Calculated properties

PET-OMat-S (machine-learned potential) run on Al2Ni3PdTi2 [#156] finished: volume of the unit cell = 112.2 Å³, number of formula units Z = 1, volume per atom = 14.02 Å³
MACE-MPA-0 (machine-learned potential) run on NiAs-type chromium monotelluride finished: volume of the unit cell = 93.35 Å³, number of formula units Z = 2
BLYP run on monoclinic chromium(II) sulfide finished: volume of the unit cell (8 atoms) = 142.7 Å³
DFT-r2SCAN run on Rb2SbF5 (rubidium pentafluoroantimonate) [#63] finished: volume of the unit cell = 596.5 Å³, number of formula units Z = 4
DFT-r2SCAN run on La2PtPdP2 [P-6m2] finished: volume of the unit cell (Z = 1) = 127.0 Å³
GAM run on LiSc2Ni [P4/mmm] finished: volume of the unit cell = 75.14 Å³, number of atoms in the cell = 4, volume per atom = 18.79 Å³
DFT-r2SCAN run on O8SnTiZn4 [#26] finished: volume of the unit cell (28 atoms) = 313.6 Å³
PBE+U run on CdEu2MgP3 [#12] finished: volume of the unit cell = 668.6 Å³, number of formula units Z = 4